DFT results

Na$_{2}$AgPdCl$_{6}$ in P1
functional: r²SCAN
Ag-site V$_{zz}$: -4.92 ×10²¹ V/m²
silver electric field gradient (EFG) asymmetry parameter: 0.21

sodium tetraiodoindate in P2$_{1}$/c
functional: r²SCAN+rVV10
Na-site V$_{zz}$: 0.186 ×10²¹ V/m²
sodium electric field gradient (EFG) asymmetry parameter: 0.84
magnitude of the Na quadrupole coupling constant: 0.467 MHz
position of the highest-frequency peak in the sodium NQR spectrum: 0.260 MHz
In-site V$_{zz}$: -4.30 ×10²¹ V/m²
indium electric field gradient (EFG) asymmetry parameter: 0.89

Y$_{5}$InGe$_{2}$ in I4/mcm
functional: r²SCAN
In-site V$_{zz}$: -2.06 ×10²¹ V/m²
indium electric field gradient (EFG) asymmetry parameter: 0.00
magnitude of the In quadrupole coupling constant: 38.5 MHz
position of the highest-frequency peak in the indium NQR spectrum: 6.42 MHz
Ge-site V$_{zz}$: 3.84 ×10²¹ V/m²
germanium electric field gradient (EFG) asymmetry parameter: 0.74

V$_{12}$Ge$_{3}$Sb in Pmmm
functional: r²SCAN
Sb-site V$_{zz}$: 2.53 ×10²¹ V/m²
antimony electric field gradient (EFG) asymmetry parameter: 0.25
magnitude of the Sb quadrupole coupling constant: 33.2 MHz
position of the highest-frequency peak in the antimony NQR spectrum: 9.82 MHz

Ca$_{2}$Pd(PO$_{4}$)$_{2}$ in C2/m
functional: r²SCAN
Ca-site V$_{zz}$: -3.14 ×10²¹ V/m²
calcium electric field gradient (EFG) asymmetry parameter: 0.76
magnitude of the Ca quadrupole coupling constant: 3.10 MHz
position of the highest-frequency peak in the calcium NQR spectrum: 0.624 MHz
P-site V$_{zz}$: -2.87 ×10²¹ V/m²
phosphorus electric field gradient (EFG) asymmetry parameter: 0.75

cubic double perovskite Ba$_{2}$BiSbO$_{6}$
functional: r²SCAN
Ba-site V$_{zz}$: 0.00 ×10²¹ V/m²
Bi-site V$_{zz}$: 0.00 ×10²¹ V/m²
Sb-site V$_{zz}$: 0.00 ×10²¹ V/m²
O-site V$_{zz}$: 8.85 ×10²¹ V/m²
oxygen electric field gradient (EFG) asymmetry parameter: 0.00
magnitude of the O quadrupole coupling constant: 5.48 MHz

La$_{3}$IrSn$_{3}$Ge$_{2}$ in P$\bar{6}$2m
functional: r²SCAN
La-site V$_{zz}$: 3.00 ×10²¹ V/m²
magnitude of the La quadrupole coupling constant: 14.9 MHz
position of the highest-frequency peak in the lanthanum NQR spectrum: 3.20 MHz
Sn-site V$_{zz}$: -13.6 ×10²¹ V/m²
tin electric field gradient (EFG) asymmetry parameter: 0.23

NiFe$_{2}$I$_{6}$Br$_{2}$ in P$\bar{3}$
functional: r²SCAN+U+rVV10
Ni-site V$_{zz}$: -0.132 ×10²¹ V/m²
nickel electric field gradient (EFG) asymmetry parameter: 0.00
magnitude of the Ni quadrupole coupling constant: 0.517 MHz
position of the highest-frequency peak in the nickel NQR spectrum: 0.259 MHz
Fe-site V$_{zz}$: -3.70 ×10²¹ V/m²
iron electric field gradient (EFG) asymmetry parameter: 0.00

AgMnIrCl$_{6}$ in P$\bar{3}$1c
functional: r²SCAN+U
Ag-site V$_{zz}$: -2.03 ×10²¹ V/m²
silver electric field gradient (EFG) asymmetry parameter: 0.00
Mn-site V$_{zz}$: 1.08 ×10²¹ V/m²
manganese electric field gradient (EFG) asymmetry parameter: 0.00
magnitude of the Mn quadrupole coupling constant: 8.60 MHz
position of the highest-frequency peak in the manganese NQR spectrum: 2.58 MHz

Fe2Pt5Ge in Pbam
functional: r²SCAN
Fe-site V$_{zz}$: 6.26 ×10²¹ V/m²
Ge-site V$_{zz}$: 7.11 ×10²¹ V/m²
germanium electric field gradient (EFG) asymmetry parameter: 0.18
magnitude of the Ge quadrupole coupling constant: 33.7 MHz
position of the highest-frequency peak in the germanium NQR spectrum: 5.61 MHz

La$_{2}$Pt$_{4}$CuGe$_{3}$ in P$\bar{4}$m2
functional: r²SCAN
La-site V$_{zz}$: -2.62 ×10²¹ V/m²
lanthanum electric field gradient (EFG) asymmetry parameter: 0.10
magnitude of the La quadrupole coupling constant: 13.0 MHz
position of the highest-frequency peak in the lanthanum NQR spectrum: 2.79 MHz
Cu-site V$_{zz}$: 2.66 ×10²¹ V/m²
copper electric field gradient (EFG) asymmetry parameter: 0.00

YInSe$_{3}$ in R3m
functional: r²SCAN+rVV10
Y-site V$_{zz}$: 1.93 ×10²¹ V/m²
yttrium electric field gradient (EFG) asymmetry parameter: 0.00
In-site V$_{zz}$: -4.65 ×10²¹ V/m²
indium electric field gradient (EFG) asymmetry parameter: 0.00
magnitude of the In quadrupole coupling constant: 86.7 MHz
position of the highest-frequency peak in the indium NQR spectrum: 14.5 MHz

RbTlTcBr$_{6}$ in C2/c
functional: r²SCAN+rVV10
Tc-site V$_{zz}$: -0.40 ×10²¹ V/m²
technetium electric field gradient (EFG) asymmetry parameter: 0.20
magnitude of the Tc quadrupole coupling constant: 1.24 MHz
position of the highest-frequency peak in the technetium NQR spectrum: 0.206 MHz

SrLaSn$_{2}$ in Pmc2$_{1}$
functional: r²SCAN
Sr-site V$_{zz}$: 1.33 ×10²¹ V/m²
strontium electric field gradient (EFG) asymmetry parameter: 0.39
magnitude of the Sr quadrupole coupling constant: 9.80 MHz
position of the highest-frequency peak in the strontium NQR spectrum: 1.61 MHz
La-site V$_{zz}$: 5.77 ×10²¹ V/m²
lanthanum electric field gradient (EFG) asymmetry parameter: 0.48

CaAgAuGa$_{2}$ in Imm2
functional: r²SCAN
Ca-site V$_{zz}$: 1.46 ×10²¹ V/m²
calcium electric field gradient (EFG) asymmetry parameter: 0.58
magnitude of the Ca quadrupole coupling constant: 1.44 MHz
position of the highest-frequency peak in the calcium NQR spectrum: 0.298 MHz

K3CeSb2Te6 in C2/m
functional: r²SCAN+rVV10
Sb-site V$_{zz}$: -1.67 ×10²¹ V/m²
antimony electric field gradient (EFG) asymmetry parameter: 0.07
magnitude of the Sb quadrupole coupling constant: 21.9 MHz
position of the highest-frequency peak in the antimony NQR spectrum: 6.56 MHz